Q: What does PBE give for BeZnSTe (R3m)?
A: The volume of the unit cell (hexagonal axes) is 260.8 Å³ and the number of formula units Z is 3.

Q: What does r2SCAN+rVV10 give for ikaite (CaCO₃·6H₂O)?
A: The conventional cell volume (92 atoms) is 716.7 Å³ and the volume per atom is 7.790 Å³.

Q: What does r2SCAN+SOC give for fluorite TiO₂?
A: The unit cell volume is 110.7 Å³ and the number of atoms in the cell is 12.

Q: What does RPBE give for cubic CaF₂ (#225)?
A: The unit-cell volume (12 atoms) is 176.1 Å³.

Q: What does Stillinger-Weber (force field) give for tetragonal Hg₂TeSe (#115)?
A: The unit cell volume is 123.3 Å³ and the number of formula units Z is 1.

Task: estimate the r²SCAN result for Ca2Pr4Zn3 (I4/mmm).
Answer: cell volume (18 atoms) 550.6 Å³

Task: estimate the r²SCAN result for T2-MgAl2C2 (P-3m1).
Answer: unit cell volume 56.75 Å³ and number of formula units Z 1

Task: estimate the PBEsol result for rock-salt TaC (Fm-3m).
Answer: unit-cell volume (8 atoms) 87.75 Å³

Task: estimate the r2SCAN+rVV10 result for tetragonal LiHfON (#109).
Answer: conventional cell volume (16 atoms) 173.8 Å³ and volume per atom 10.86 Å³

Task: estimate the r²SCAN result for orthorhombic BiCuSe₂ (#62).
Answer: cell volume V (16 atoms) 401.3 Å³ and volume per atom 25.08 Å³

Task: estimate the rVV10 result for NiTa2S6 (C2/m).
Answer: unit cell volume 351.3 Å³ and number of atoms in the cell 18

Q: What does HSE06 give for monoclinic Sm₂MnReO₆ (#14)?
A: The conventional cell volume is 248.4 Å³ and the number of atoms in the cell is 20.

Task: estimate the PBEsol+U result for rhombohedral Li₂HfMoO₆ (#148).
Answer: volume of the unit cell (hexagonal axes, 30 atoms) 321.8 Å³

Q: What does MACE-MPA-0+D3(BJ) (machine-learned potential) give for trigonal Sr₃O₂S (#164)?
A: The unit cell volume is 120.4 Å³, the number of formula units Z is 1 and the volume per atom is 20.06 Å³.

Q: What does rev-vdW-DF2 give for orthorhombic PbLuCuS₃ (#63)?
A: The volume of the conventional unit cell is 498.7 Å³, the number of formula units Z is 4 and the volume per atom is 20.78 Å³.

Task: estimate the rev-vdW-DF2 result for monoclinic In₂Te₂S₃ (#12).
Answer: unit cell volume 391.2 Å³ and number of formula units Z 2

Q: What does r²SCAN give for hexagonal Sc₄GeC₂As (#187)?
A: The volume of the conventional unit cell is 131.9 Å³ and the number of formula units Z is 1.

Q: What does r2SCAN+rVV10 give for trigonal AgTi₂TaS₆ (#162)?
A: The unit cell volume is 193.6 Å³ and the number of formula units Z is 1.

Q: What does PBEsol give for tetragonal Sr₂HfMnO₆ (#123) (remark: not the ground state)?
A: The unit-cell volume is 124.0 Å³ and the number of formula units Z is 1.

Q: What does HSEsol give for hexagonal CsErTe₂ (#194)?
A: The unit cell volume is 298.6 Å³ and the number of atoms in the cell is 8.

Task: estimate the PBE result for B1 SnC.
Answer: volume of the unit cell 110.6 Å³ and number of formula units Z 4

Q: What does PBEsol give for orthorhombic SnAl₂O₄ (#40)?
A: The cell volume V is 391.1 Å³, the number of atoms in the cell is 28 and the volume per atom is 13.97 Å³.

Q: What does PET-MAD-S 1.6 (machine-learned potential) give for tetragonal Pt₃Al (#140)?
A: The unit cell volume (Z = 4) is 236.9 Å³.

Q: What does r²SCAN give for rhombohedral Ga₄Al₂PSb₅ (#146)?
A: The unit cell volume (hexagonal axes, Z = 3) is 988.7 Å³.